* LaHI2 in P63/mmc, no. 194: HSE06+D3(BJ) (remark: doubtful: it includes the strain energy of another functional's geometry) heat of formation -1.75 eV atom⁻¹
* lead monotelluride in P63/mmc, no. 194: GFN1-xTB (tight binding) lowest q = 0 optical phonon frequency ν_opt (minus sign if imaginary) 58.16 1/cm